DFT results

formula	symmetry	case	functional	result
Mg2SiS4	I-42m	-	r²SCAN	me* in the ab plane 1.1 m0; electron effective mass along the c axis 0.60 m0
WMoGe4	C2/m	-	r2SCAN+SOC	formation energy per atom 0.02 eV per atom
CaIrF6	R-3	-	r²SCAN	first-order pressure coefficient of the electronic gap -4.4 meV/GPa; computed volume deformation potential of the band gap aV 0.05 eV; computed slope of the minimum direct gap vs. ln(V/V0) 0.25 eV; d(log moment)/d(log volume) 0.01; bulk modulus B 12.3 GPa
Na2HfF6	P-31m	-	MS-B86bl	me* 0.59 m0
RhIn6Bi2	P-62m	-	r2SCAN+rVV10	dip position in the reflection spectrum 420 nm; reflectance at the local minimum of the reflection spectrum 65 %
SrRhCoSi2	I-4m2	-	DFT-LDA	average DOS within approximately ±0.4 eV of the Fermi level 0.477 states/eV per atom
Cs2FeCuH6	P-3m1	-	r²SCAN	effective mass of holes in the c direction 2.5 m0
RbF·H2O	Pnma	-	r2SCAN shifted to the HSE06 gap	direct absorption onset at α = 1 μm⁻¹ 7.79 eV; computed optical absorption onset relative to Eg 0.29 eV; direct absorption onset at α = 10 μm⁻¹ 8.72 eV; α_dir(589 nm) 0.00 per μm; ideal solar conversion efficiency of a 0.5 micron thick PV cell without phonon-assisted absorption 0.0 %
ordered In2BiSe0.5S0.5	I-4m2	-	GGA-PBEsol	mean atomic volume 26.4 Å^3/atom
BaAg2AsSe4	I222	-	r2SCAN+rVV10	visible light transmittance of a 10 nm film 49 %; width of the energy range where the principal components of Re ε differ in sign 0.00 eV; mean imaginary part of the interband dielectric function from 800 to 2500 nm 2.1
TaNbInC	P-3m1	-	HSE	mean atomic volume 15.5 Å^3/atom
Cu2CdSiTeS3	Cm	temperature: 300, mass of: S, mass: 79.0	Boltzmann equation in r2SCAN+rVV10, with S's mass set to 79	share of κ_lat due to interband phonon tunnelling at 300 K (r2SCAN, Boltzmann equation, mass substitution on one element) 4.00 %; relative weight of four-phonon processes in the scattering of heat-conducting phonons at 300 K after changing the mass of one atomic species (r2SCAN Boltzmann transport) 13.0 %; κ-weighted median phonon MFP at 300 K with mass substitution on one element (Boltzmann transport, r2SCAN meta-GGA) 101.9 nm; lattice thermal conductivity along the a axis at 300 K from the Boltzmann transport equation in r2SCAN with the atomic mass of one element changed 3.21 W/(m K); b-axis lattice thermal conductivity at 300 K (BTE, r2SCAN) with the atomic mass of one element changed 2.92 W/(m K); c-axis lattice thermal conductivity at 300 K from the Boltzmann transport equation in r2SCAN with the atomic mass of one element altered 2.86 W/(m K)
AgAu6Al	P4/mmm	-	r²SCAN	mean atomic volume 17.1 Å^3/atom
tetragonal Bi2OS2(001) on cubic CsH(100)	-	-	r2SCAN+rVV10	ideal work of separation 0.30 J m⁻²; minimum interfacial distance 2.22 angstrom; interface dipole Δ 1.65 eV
Ir(111) coating on LaPO4(001) (monazite structure)	-	-	r2SCAN+rVV10 with HSE06 band edges	electron barrier height 3.80 eV
froodite (PdBi2)	-	-	r²SCAN	n(Pd 4d) per atom summed over filled states 9.3; EF-referenced center of mass of the occupied Pd 4d partial DOS -3.31 eV; n(Bi 6s) per atom summed over filled states 1.9; EF-referenced center of mass of the occupied Bi 6s partial DOS -10.91 eV; n(Bi 6p) per atom summed over filled states 3.1; EF-referenced center of mass of the occupied Bi 6p partial DOS -2.98 eV